{"formula": "tetragonal Bi₂ClDyO₄", "sg": "P4/mmm", "case": "valence-band holes", "xc": "HSE06", "(S²σ/τ)_max at T = 300 K [×10¹⁰ W/(m K² s)]": 10, "(S²σ/τ)_max at T = 600 K [×10¹⁰ W/(m K² s)]": 32, "(S²σ/τ)_max at T = 900 K [×10¹⁰ W/(m K² s)]": 50}
{"formula": "MgZn2O3", "sg": "Imm2", "case": "electrons", "xc": "r2SCAN with spin–orbit coupling", "(S²σ/τ)_max at T = 300 K [×10¹⁰ W/(m K² s)]": 2.1, "(S²σ/τ)_max at T = 600 K [×10¹⁰ W/(m K² s)]": 5.9, "(S²σ/τ)_max at T = 900 K [×10¹⁰ W/(m K² s)]": 11}
{"formula": "Ba2SrSc2O6", "sg": "I4/mmm", "case": "holes", "xc": "r2SCAN with spin–orbit coupling", "(S²σ/τ)_max at T = 300 K [×10¹⁰ W/(m K² s)]": 5.7, "(S²σ/τ)_max at T = 600 K [×10¹⁰ W/(m K² s)]": 14, "(S²σ/τ)_max at T = 900 K [×10¹⁰ W/(m K² s)]": 29}
{"formula": "NaDySe2", "sg": "R-3m", "case": "holes", "xc": "r2SCAN with spin–orbit coupling", "maximum power factor divided by relaxation time at 300 K with a Seebeck coefficient magnitude of at least 100 μV/K [×10¹⁰ W/(m K² s)]": 6.5}
{"formula": "cubic rubidium hexaiodoplatinate", "sg": "Fm-3m", "case": "valence-band holes", "xc": "r2SCAN with spin–orbit coupling", "remark": "The undoped crystal's own electrons and holes change the coefficient by 10 μV/K or more up to 10¹⁹ per cm³ at 600 K and up to 10²⁰ at 900 K, and the second set's often at heavier doping and lower temperature too. Those values, of which some even have their sign reversed, hang on the gap, and on giving electrons and holes the same relaxation time. r2SCAN usually makes a gap too narrow. HSE06 gives these bands a gap of 0.91 eV", "maximum power factor divided by relaxation time at 300 K with a Seebeck coefficient magnitude of at least 100 μV/K [×10¹⁰ W/(m K² s)]": 11}
{"formula": "tetragonal ordered Hg₀.₅Cd₀.₅Te", "sg": "I-42d", "case": "valence-band holes", "xc": "r2SCAN with spin–orbit coupling", "remark": "The undoped crystal's own electrons and holes change the coefficient by 10 μV/K or more up to 10¹⁸ per cm³ at 300 K, up to 10¹⁹ at 600 K and up to 10¹⁹ at 900 K, and the second set's often at heavier doping and lower temperature too. Those values, of which some even have their sign reversed, hang on the gap, and on giving electrons and holes the same relaxation time. r2SCAN usually makes a gap too narrow. HSE06 gives these bands a gap of 0.48 eV", "(S²σ/τ)_max at T = 300 K [×10¹⁰ W/(m K² s)]": 4.8, "(S²σ/τ)_max at T = 600 K [×10¹⁰ W/(m K² s)]": 14, "(S²σ/τ)_max at T = 900 K [×10¹⁰ W/(m K² s)]": 29}
{"formula": "Y2TeS2", "sg": "Immm", "case": "holes", "xc": "HSE06 with spin–orbit coupling", "(S²σ/τ)_max at T = 300 K [×10¹⁰ W/(m K² s)]": 17, "(S²σ/τ)_max at T = 600 K [×10¹⁰ W/(m K² s)]": 34, "(S²σ/τ)_max at T = 900 K [×10¹⁰ W/(m K² s)]": 40}
{"formula": "orthorhombic BiCuS₄Sn", "sg": "Imma", "case": "n-type conduction", "xc": "HSE06 with spin–orbit coupling", "(S²σ/τ)_max at T = 300 K [×10¹⁰ W/(m K² s)]": 3.3, "(S²σ/τ)_max at T = 600 K [×10¹⁰ W/(m K² s)]": 11, "(S²σ/τ)_max at T = 900 K [×10¹⁰ W/(m K² s)]": 22}
{"formula": "Hg(NH2)Cl", "sg": "Pmma", "case": "holes", "xc": "HSE06 with spin–orbit coupling", "(S²σ/τ)_max at T = 300 K [×10¹⁰ W/(m K² s)]": 14, "(S²σ/τ)_max at T = 600 K [×10¹⁰ W/(m K² s)]": 32, "(S²σ/τ)_max at T = 900 K [×10¹⁰ W/(m K² s)]": 48}
{"formula": "rhombohedral TbTe₂Tl", "sg": "R-3m", "case": "valence-band holes", "xc": "r2SCAN with spin–orbit coupling", "remark": "The undoped crystal's own electrons and holes change the coefficient by 10 μV/K or more up to 10¹⁸ per cm³ at 900 K, and the second set's often at heavier doping and lower temperature too. Those values hang on the gap, and on giving electrons and holes the same relaxation time. r2SCAN usually makes a gap too narrow. In the DFT code and without spin-orbit coupling, HSE06 gives these bands a gap of 0.94 eV", "(S²σ/τ)_max at T = 300 K [×10¹⁰ W/(m K² s)]": 1.8, "(S²σ/τ)_max at T = 600 K [×10¹⁰ W/(m K² s)]": 4.8, "(S²σ/τ)_max at T = 900 K [×10¹⁰ W/(m K² s)]": 9.0}
{"formula": "monoclinic Au₂P₂Se₆Tl₂", "sg": "C2/m", "case": "n-type conduction", "xc": "HSE06 with spin–orbit coupling", "(S²σ/τ)_max at T = 300 K [×10¹⁰ W/(m K² s)]": 8.8, "(S²σ/τ)_max at T = 600 K [×10¹⁰ W/(m K² s)]": 23, "(S²σ/τ)_max at T = 900 K [×10¹⁰ W/(m K² s)]": 36}
{"formula": "monoclinic La₄N₂S₃", "sg": "C2/m", "case": "n-type conduction", "xc": "HSE06 with spin–orbit coupling", "(S²σ/τ)_max at T = 300 K [×10¹⁰ W/(m K² s)]": 8.2, "(S²σ/τ)_max at T = 600 K [×10¹⁰ W/(m K² s)]": 17, "(S²σ/τ)_max at T = 900 K [×10¹⁰ W/(m K² s)]": 24}
{"formula": "tetragonal ordered BeTe₀.₇₅Se₀.₂₅", "sg": "P-4m2", "case": "valence-band holes", "xc": "HSE06 with spin–orbit coupling", "maximum power factor divided by relaxation time at 300 K with a Seebeck coefficient magnitude of at least 100 μV/K [×10¹⁰ W/(m K² s)]": 4.9}
{"formula": "weberite-type Ag₂O₇Te₂", "case": "valence-band holes", "xc": "r2SCAN with spin–orbit coupling", "remark": "The undoped crystal's own electrons and holes change the coefficient by 10 μV/K or more up to 10²¹ per cm³ at 300 K, up to 10²¹ at 600 K and up to 10²¹ at 900 K, and the second set's often at heavier doping and lower temperature too. Those values, of which some even have their sign reversed, hang on the overlap, and on giving electrons and holes the same relaxation time. r2SCAN can close a real gap. HSE06 gives these bands a gap of 0.65 eV; The holes are so heavy that they may hop rather than move in bands, which the calculation assumes", "(S²σ/τ)_max at T = 300 K [×10¹⁰ W/(m K² s)]": 2.8}
{"formula": "SbAsTeSe2", "sg": "R3m", "case": "holes", "xc": "r2SCAN with spin–orbit coupling", "remark": "The undoped crystal's own electrons and holes change the coefficient by 10 μV/K or more up to 10¹⁹ per cm³ at 600 K and up to 10²⁰ at 900 K, and the second set's often at heavier doping and lower temperature too. Those values hang on the gap, and on giving electrons and holes the same relaxation time. r2SCAN usually makes a gap too narrow. HSE06 gives these bands a gap of 0.32 eV", "(S²σ/τ)_max at T = 300 K [×10¹⁰ W/(m K² s)]": 23, "(S²σ/τ)_max at T = 600 K [×10¹⁰ W/(m K² s)]": 52}
{"formula": "TmMgGa", "sg": "P-62m", "case": "holes", "xc": "r2SCAN with spin–orbit coupling", "remark": "The undoped crystal's own electrons and holes change the coefficient by 10 μV/K or more up to 10²⁰ per cm³ at 300 K, up to 10²¹ at 600 K and up to 10²¹ at 900 K, and the second set's often at heavier doping and lower temperature too. Those values, of which some even have their sign reversed, hang on the overlap, and on giving electrons and holes the same relaxation time. r2SCAN can close a real gap. In the DFT code and without spin-orbit coupling, HSE06 gives these bands no gap", "(S²σ/τ)_max at T = 300 K [×10¹⁰ W/(m K² s)]": 2.3, "(S²σ/τ)_max at T = 600 K [×10¹⁰ W/(m K² s)]": 5.0, "(S²σ/τ)_max at T = 900 K [×10¹⁰ W/(m K² s)]": 4.8}
{"formula": "tetragonal magnesium borohydride", "sg": "P4₂nm", "case": "valence-band holes", "xc": "HSE06 with spin–orbit coupling", "(S²σ/τ)_max at T = 300 K [×10¹⁰ W/(m K² s)]": 28, "(S²σ/τ)_max at T = 600 K [×10¹⁰ W/(m K² s)]": 34, "(S²σ/τ)_max at T = 900 K [×10¹⁰ W/(m K² s)]": 33}
{"formula": "BiInS2", "sg": "C2/m", "case": "holes", "xc": "r2SCAN with spin–orbit coupling", "remark": "The undoped crystal's own electrons and holes change the coefficient by 10 μV/K or more up to 10²⁰ per cm³ at 300 K, up to 10²⁰ at 600 K and up to 10²⁰ at 900 K, and the second set's often at heavier doping and lower temperature too. Those values hang on the overlap, and on giving electrons and holes the same relaxation time. r2SCAN can close a real gap. HSE06 gives these bands no gap", "(S²σ/τ)_max at T = 300 K [×10¹⁰ W/(m K² s)]": 1.5, "(S²σ/τ)_max at T = 600 K [×10¹⁰ W/(m K² s)]": 4.1, "(S²σ/τ)_max at T = 900 K [×10¹⁰ W/(m K² s)]": 5.6}
{"formula": "orthorhombic La₂O₄Zn", "sg": "Pnma", "case": "valence-band holes", "xc": "HSE06 with spin–orbit coupling", "(S²σ/τ)_max at T = 300 K [×10¹⁰ W/(m K² s)]": 11, "(S²σ/τ)_max at T = 600 K [×10¹⁰ W/(m K² s)]": 16, "(S²σ/τ)_max at T = 900 K [×10¹⁰ W/(m K² s)]": 17}
{"formula": "chalcopyrite lithium indium diselenide", "case": "n-type conduction", "xc": "HSE06 with spin–orbit coupling", "(S²σ/τ)_max at T = 300 K [×10¹⁰ W/(m K² s)]": 2.0, "(S²σ/τ)_max at T = 600 K [×10¹⁰ W/(m K² s)]": 5.3, "(S²σ/τ)_max at T = 900 K [×10¹⁰ W/(m K² s)]": 9.2}
{"formula": "Sb2Te2S", "sg": "R-3m", "case": "electrons", "xc": "r2SCAN with spin–orbit coupling", "remark": "The undoped crystal's own electrons and holes change the coefficient by 10 μV/K or more up to 10¹⁸ per cm³ at 300 K, up to 10¹⁹ at 600 K and up to 10¹⁹ at 900 K, and the second set's often at heavier doping and lower temperature too. Those values hang on the gap, and on giving electrons and holes the same relaxation time. r2SCAN usually makes a gap too narrow. HSE06 gives these bands a gap of 0.15 eV", "(S²σ/τ)_max at T = 600 K [×10¹⁰ W/(m K² s)]": 19, "(S²σ/τ)_max at T = 900 K [×10¹⁰ W/(m K² s)]": 44}
{"formula": "BiInSe3", "sg": "Cmc21", "case": "holes", "xc": "r2SCAN with spin–orbit coupling", "remark": "The undoped crystal's own electrons and holes change the coefficient by 10 μV/K or more up to 10¹⁸ per cm³ at 900 K, and the second set's often at heavier doping and lower temperature too. Those values hang on the gap, and on giving electrons and holes the same relaxation time. r2SCAN usually makes a gap too narrow. HSE06 gives these bands a gap of 1.15 eV", "(S²σ/τ)_max at T = 300 K [×10¹⁰ W/(m K² s)]": 16, "(S²σ/τ)_max at T = 600 K [×10¹⁰ W/(m K² s)]": 33, "(S²σ/τ)_max at T = 900 K [×10¹⁰ W/(m K² s)]": 43}
{"formula": "pyrite-type PbO2", "sg": "Pa-3", "case": "electrons", "xc": "HSE06 with spin–orbit coupling", "remark": "Its coefficient falls faster with doping than any band allows, so the sums have failed", "(S²σ/τ)_max at T = 300 K [×10¹⁰ W/(m K² s)]": 0.77, "(S²σ/τ)_max at T = 600 K [×10¹⁰ W/(m K² s)]": 2.7, "(S²σ/τ)_max at T = 900 K [×10¹⁰ W/(m K² s)]": 4.8}
{"formula": "tetragonal AgCuSiTe₄Zn", "sg": "I-4", "case": "valence-band holes", "xc": "r2SCAN with spin–orbit coupling", "remark": "The undoped crystal's own electrons and holes change the coefficient by 10 μV/K or more up to 10¹⁹ per cm³ at 600 K and up to 10¹⁹ at 900 K, and the second set's often at heavier doping and lower temperature too. Those values, of which some even have their sign reversed, hang on the gap, and on giving electrons and holes the same relaxation time. r2SCAN usually makes a gap too narrow. HSE06 gives these bands a gap of 0.79 eV", "maximum power factor divided by relaxation time at 300 K with a Seebeck coefficient magnitude of at least 100 μV/K [×10¹⁰ W/(m K² s)]": 5.1, "maximum power factor divided by relaxation time at 600 K with a Seebeck coefficient magnitude of at least 100 μV/K [×10¹⁰ W/(m K² s)]": 19}
{"formula": "orthorhombic Ag₂S₃", "sg": "Fdd2", "case": "valence-band holes", "xc": "r2SCAN with spin–orbit coupling", "remark": "The undoped crystal's own electrons and holes change the coefficient by 10 μV/K or more up to 10¹⁸ per cm³ at 900 K, and the second set's often at heavier doping and lower temperature too. Those values hang on the gap, and on giving electrons and holes the same relaxation time. r2SCAN usually makes a gap too narrow. HSE06 gives these bands a gap of 1.71 eV", "(S²σ/τ)_max at T = 300 K [×10¹⁰ W/(m K² s)]": 3.5, "(S²σ/τ)_max at T = 600 K [×10¹⁰ W/(m K² s)]": 9.3, "(S²σ/τ)_max at T = 900 K [×10¹⁰ W/(m K² s)]": 16}
{"formula": "Zr3Pd4Bi4", "sg": "I-42m", "case": "electrons", "xc": "r2SCAN with spin–orbit coupling", "remark": "The undoped crystal's own electrons and holes change the coefficient by 10 μV/K or more up to 10¹⁸ per cm³ at 600 K and up to 10¹⁹ at 900 K, and the second set's often at heavier doping and lower temperature too. Those values hang on the gap, and on giving electrons and holes the same relaxation time. HSE06 gives these bands a gap of 0.54 eV", "(S²σ/τ)_max at T = 300 K [×10¹⁰ W/(m K² s)]": 13, "(S²σ/τ)_max at T = 600 K [×10¹⁰ W/(m K² s)]": 37, "(S²σ/τ)_max at T = 900 K [×10¹⁰ W/(m K² s)]": 59}
{"formula": "monoclinic Mg₂O₈Pt₃", "sg": "C2/m", "case": "valence-band holes", "xc": "HSE06 with spin–orbit coupling", "(S²σ/τ)_max at T = 300 K [×10¹⁰ W/(m K² s)]": 11, "(S²σ/τ)_max at T = 600 K [×10¹⁰ W/(m K² s)]": 21, "(S²σ/τ)_max at T = 900 K [×10¹⁰ W/(m K² s)]": 26}
{"formula": "tetragonal AgLa₅Se₈", "sg": "I-4", "case": "valence-band holes", "xc": "HSE06 with spin–orbit coupling", "(S²σ/τ)_max at T = 300 K [×10¹⁰ W/(m K² s)]": 13, "(S²σ/τ)_max at T = 600 K [×10¹⁰ W/(m K² s)]": 19, "(S²σ/τ)_max at T = 900 K [×10¹⁰ W/(m K² s)]": 19}
{"formula": "monoclinic Na₂P₂S₆", "sg": "P2₁/m", "case": "valence-band holes", "xc": "HSE06 with spin–orbit coupling", "(S²σ/τ)_max at T = 300 K [×10¹⁰ W/(m K² s)]": 13, "(S²σ/τ)_max at T = 600 K [×10¹⁰ W/(m K² s)]": 18, "(S²σ/τ)_max at T = 900 K [×10¹⁰ W/(m K² s)]": 20}
{"formula": "low-cristobalite aluminum phosphate", "sg": "C222₁", "case": "n-type conduction", "xc": "HSE06 with spin–orbit coupling", "(S²σ/τ)_max at T = 300 K [×10¹⁰ W/(m K² s)]": 3.1, "(S²σ/τ)_max at T = 600 K [×10¹⁰ W/(m K² s)]": 8.6, "(S²σ/τ)_max at T = 900 K [×10¹⁰ W/(m K² s)]": 16}
{"formula": "monoclinic C₃N₆Sm₂", "sg": "C2/m", "case": "valence-band holes", "xc": "r2SCAN with spin–orbit coupling", "(S²σ/τ)_max at T = 300 K [×10¹⁰ W/(m K² s)]": 10, "(S²σ/τ)_max at T = 600 K [×10¹⁰ W/(m K² s)]": 20, "(S²σ/τ)_max at T = 900 K [×10¹⁰ W/(m K² s)]": 25}
{"formula": "m-lithium zirconate", "case": "n-type conduction", "xc": "HSE06 with spin–orbit coupling", "maximum power factor divided by relaxation time at 300 K with a Seebeck coefficient magnitude of at least 100 μV/K [×10¹⁰ W/(m K² s)]": 4.8}